Calculated properties

At the DFT (r2SCAN) level, YBiO₄ (No. 14) (at a temperature of 600 K) shows a 50% quantile of the κ_L-weighted phonon frequency distribution of 52 1/cm and a 90% quantile of the κ_L-weighted phonon frequency distribution of 260 1/cm.
At the r2SCAN+rVV10 level, RbMg₂PuCl₈ (No. 2) shows a m*_DOS (electrons) of 14 m_0, an effective density of states in the conduction band at 300 K of 1.4e+21 cm^-3, a spacing of the two lowest conduction bands in the spin channel of the CBM of 0.05 eV, an energy separation to the opposite-spin conduction band minimum of 1.62 eV, a hole DOS mass m_dh of 20 m_0 and a VB effective density of states at 300 K of 2.2e+21 cm^-3.
At the DFT (r2SCAN) level, Mg2SnCdSe4 (C2/m) (+1.5% biaxial strain in the (010) plane, other dimensions held) shows a strain energy of 4.391 meV/atom and a mean in-plane stress σ_∥ (positive = tensile) of 2.090 GPa.
According to DFT (r2SCAN), La₄Zn₂O (No. 139) has an average Bader volume of La of 26.9 Å3, an average Bader volume of Zn of 34.0 Å3 and an average Bader volume of O of 13.2 Å3.
At the r2SCAN + SOC level, electrons in BiInSe3 (Cmc21) (remark: The undoped crystal's own electrons and holes change the coefficient by 10 μV/K or more up to 10¹⁸ per cm³ at 900 K, and the second set's often at heavier doping and lower temperature too. Those values hang on the gap, and on giving electrons and holes the same relaxation time. r2SCAN usually makes a gap too narrow. HSE06 gives these bands a gap of 1.15 eV) shows a S at carrier concentration 1e+18 cm⁻³ and T = 600 K of -476 μV/K, a S at carrier concentration 1e+19 cm⁻³ and T = 600 K of -289 μV/K, a S at carrier concentration 1e+20 cm⁻³ and T = 600 K of -161 μV/K and a S at carrier concentration 1e+21 cm⁻³ and T = 600 K of -82 μV/K.
According to DFT (r2SCAN), ScMo2O7F (P2/c) has a one-dimensional r.m.s. amplitude of vibration of scandium atoms at 298 K of 0.070 Å, a one-dimensional r.m.s. amplitude of vibration of molybdenum atoms at 298 K of 0.065 Å, a one-dimensional r.m.s. amplitude of vibration of oxygen atoms at 298 K of 0.095 Å and a one-dimensional r.m.s. amplitude of vibration of fluorine atoms at 298 K of 0.116 Å.
At the DD-RSH-CAM level, Ce on C's site in C (Fd-3m) shows an emission bandwidth at 300 K for electron capture by a center of charge +1 of 0.45 eV.
At the DFT (r2SCAN) level, ThAgPO (No. 129) shows a convex hull distance ΔE_hull of 0.0 meV/atom, an E_coh per atom of 5.83 eV/atom, a volumetric mass density of 9.20 g/cc and a formation enthalpy with spin-orbit coupling of -2.065 eV/atom.
At the DFT (r2SCAN) level, Nb₃NiAl₃Ge₂ (No. 189) shows a bulk modulus of 169 GPa.
At the a hydrogen-like model (on r2SCAN+rVV10's band mass) level, beryllium at an interstitial site in MgHg₂Cd₂Se₅ (No. 119) (remark: a hydrogen-like estimate) shows a donor level below the CBM of 0.01 eV and an ionization energy of the deepest defect level, measured from the nearer band edge of 0.03 eV.
At the DFT (r2SCAN) level, Cr₂V₂O₂(BO₄)(PO₄) (No. 5) shows a magnetization M of 0.00 Bohr magnetons per atom.
At the r2SCAN+U, at the ground state's structure level, Ba₂TiSi₂O₈ (No. 100) shows a predicted Ce³⁺ 5d level position below the host CBM of 0.27 eV.